DFT results

- Y3Ga5O12 garnet, point defect N_{O}: DFT-HSE06 (remark: further charges may be stable) (+3/+2) CTL above the VBM 1.07 eV, (+3/+2) CTL below the CBM 4.28 eV, (+2/+1) CTL above the VBM 1.74 eV, (+2/+1) CTL below the CBM 3.61 eV, (+1/0) CTL above the VBM 1.93 eV, (+1/0) CTL below the CBM 3.41 eV
- ZrSiO4 (space group I41/amd), vacancy of Si next to interstitial H: DFT-HSE06 (remark: the host may rearrange around v_Si–H_i(+1); the host may rearrange around v_Si–H_i(0)) (+1/0) CTL above the VBM 1.99 eV, (+1/0) CTL below the CBM 4.46 eV
- Ag2MgSiTe4 (space group I-42m), point defect H_{i}: r²SCAN+rVV10 with HSE06 band edges (+1/-1) CTL above the VBM 0.51 eV, (+1/-1) CTL below the CBM 0.91 eV
- Rb2ThF6 (space group P-62m), point defect V_{F}, 3g (0.67, 0, 0.5): DFT-HSE06 (remark: further charges may be stable) (+1/0) CTL above the VBM 7.27 eV, (+1/0) CTL below the CBM 1.45 eV, (0/-1) CTL above the VBM 8.61 eV, (0/-1) CTL below the CBM 0.12 eV
- ceria (CeO2) (space group Fm-3m), interstitial Al: DD-RSH-CAM (+3/+2) CTL above the VBM 3.25 eV, (+3/+2) CTL below the CBM 1.70 eV
- wurtzite GaN, N_{i}-Fe_{Ga}: DFT-HSE06 (+2/+1) CTL above the VBM 0.28 eV, (+2/+1) CTL below the CBM 2.92 eV, (+1/0) CTL above the VBM 1.58 eV, (+1/0) CTL below the CBM 1.61 eV, (0/-1) CTL above the VBM 2.60 eV, (0/-1) CTL below the CBM 0.60 eV
- Cu2S (space group P43212), point defect V_{Cu}: DFT-HSE06 (0/-1) CTL above the VBM 0.07 eV, (0/-1) CTL below the CBM 1.66 eV
- ordered AgGaTe0.5Se1.5 (space group C2), point defect Si_{Ga}: r²SCAN+rVV10 with HSE06 band edges (+1/0) CTL above the VBM 1.35 eV, (+1/0) CTL below the CBM 0.01 eV
- brannerite-type ZnV2O6, vanadium self-interstitial: DD-RSH-CAM (remark: further charges may be stable) (+5/+4) CTL above the VBM 1.54 eV, (+5/+4) CTL below the CBM 3.67 eV, (+4/+2) CTL above the VBM 1.74 eV, (+4/+2) CTL below the CBM 3.46 eV, (+2/+1) CTL above the VBM 3.27 eV, (+2/+1) CTL below the CBM 1.93 eV
- ordered CuGa0.5Al0.5Te2 (space group I-4), point defect V_{Cu}, 2c lattice site at (0, 0.5, 0.25) in reduced coordinates: r²SCAN+rVV10 with HSE06 band edges (0/-1) CTL above the VBM 0.04 eV, (0/-1) CTL below the CBM 1.55 eV
- YBS3O12 (space group C2/c), point defect N_{O}, site (0.03, 0.25, 0.88), multiplicity 8, Wyckoff letter f: r²SCAN with HSE06 band edges (+2/+1) CTL above the VBM 0.66 eV, (+2/+1) CTL below the CBM 6.90 eV, (+1/0) CTL above the VBM 1.33 eV, (+1/0) CTL below the CBM 6.23 eV, (0/-1) CTL above the VBM 2.91 eV, (0/-1) CTL below the CBM 4.65 eV
- antiferrodistortive SrTiO3, point defect Ti_{Sr}: DD-RSH-CAM (remark: further charges may be stable; By its imaginary polar vibration the perfect crystal would distort at 0 K, and these numbers are for the undistorted form) (+2/+1) CTL above the VBM 2.86 eV, (+2/+1) CTL below the CBM 1.46 eV
- SrGa2As2 (space group P2/m), Te on As's site, site 2n at 0.26 0.5 0.53: DFT-HSE06 (+1/0) CTL above the VBM 0.83 eV, (+1/0) CTL below the CBM 0.00 eV
- 4H-SiC, O_{i}-Ga_{Si}: DFT-HSE06 (+1/0) CTL above the VBM 0.57 eV, (+1/0) CTL below the CBM 2.57 eV, (0/-1) CTL above the VBM 1.57 eV, (0/-1) CTL below the CBM 1.57 eV, (-1/-3) CTL above the VBM 2.82 eV, (-1/-3) CTL below the CBM 0.32 eV
- a-Zr0.1818Al0.1818O0.6364, point defect Pb_{Al}, mean of the individual site values: DFT-HSE06 (remark: this method failed its lab check; a learned potential made the glass) (+1/0) CTL above the VBM 2.66 eV, (+1/0) CTL below the CBM 2.61 eV, (0/-1) CTL above the VBM 1.88 eV, (0/-1) CTL below the CBM 3.39 eV, (+1/-1) CTL above the VBM 2.27 eV, (+1/-1) CTL below the CBM 3.00 eV
- ZrS2 (space group R-3m), Nb on Zr's site: DFT-HSE06 (+1/0) CTL above the VBM 0.96 eV, (+1/0) CTL below the CBM 0.67 eV, (0/-1) CTL above the VBM 1.58 eV, (0/-1) CTL below the CBM 0.06 eV
- Mg2Ti3O8 (space group P63mc), point defect O_{i}: r²SCAN with HSE06 band edges (remark: further charges may be stable) (0/-2) CTL above the VBM 2.63 eV, (0/-2) CTL below the CBM 1.76 eV
- CdO (space group Fm-3m), Nd on Cd's site: DFT-HSE06 (remark: 4f levels left out) (+1/0) CTL above the VBM 0.90 eV, (+1/0) CTL below the CBM 0.00 eV
- β-Si3N4, Ge_{Si}-Ge_{Si}: DFT-r2SCAN (0/-2) CTL above the VBM 3.95 eV
- TbAl3Cl12 (space group P3112), point defect V_{Cl}, 6c lattice site at (0.01, 0.18, 0.51) in reduced coordinates: r²SCAN+rVV10 with HSE06 band edges (remark: 4f levels left out) (+1/0) CTL above the VBM 3.59 eV, (+1/0) CTL below the CBM 2.06 eV, (0/-1) CTL above the VBM 3.82 eV, (0/-1) CTL below the CBM 1.83 eV
- ErBi2O4Cl (space group P4/mmm), point defect V_{Bi}: r²SCAN with HSE06 band edges (remark: further charges may be stable; 4f levels left out) (+3/+2) CTL above the VBM 0.09 eV, (+3/+2) CTL below the CBM 2.36 eV, (+2/+1) CTL above the VBM 0.77 eV, (+2/+1) CTL below the CBM 1.68 eV, (+1/-2) CTL above the VBM 1.07 eV, (+1/-2) CTL below the CBM 1.38 eV
- LaPdBi (space group F-43m), point defect C_{Bi}: DFT-HSE06 (0/-1) CTL above the VBM 0.00 eV, (0/-1) CTL below the CBM 0.48 eV
- anhydrite (CaSO4), point defect Cl_{O}, 8g (0.17, 0.51, 0.25): DFT-HSE06 (+1/-1) CTL above the VBM 3.74 eV, (+1/-1) CTL below the CBM 4.35 eV
- Al2Si2O7 (space group C2/m), Ti on Al's site: r²SCAN with HSE06 band edges (remark: The perfect crystal gains by a distortion that a defect or a carrier set off in another calculation, so it is probably unstable at 0 K, and these numbers are for the undistorted form; Its formation energy is below zero at every Fermi level, so either the crystal takes up this defect in bulk, or a competing phase that would limit it isn't listed) (+1/0) CTL above the VBM 3.18 eV, (+1/0) CTL below the CBM 4.12 eV, (0/-1) CTL above the VBM 5.74 eV, (0/-1) CTL below the CBM 1.55 eV, (-1/-3) CTL above the VBM 6.79 eV, (-1/-3) CTL below the CBM 0.50 eV